When BiSbS3 in C2/m is calculated with PBE+D3(BJ), the volume of the unit cell (Z = 4) is 492.4 Å³.
When B₆PoO₁₂ in R-3 is calculated with r²SCAN+rVV10, the cell volume V (hexagonal axes) is 692.0 Å³ and the number of formula units Z is 3.
When Mn₅Fe₃ in Cmmm is calculated with DFT-PBEsol (remark: doubtful), the unit cell volume is 162.4 Å³, the number of formula units Z is 2 and the volume per atom is 10.15 Å³.
When WReS₂Te₂ in P-6m2 is calculated with r²SCAN+rVV10, the cell volume V (6 atoms) is 131.0 Å³.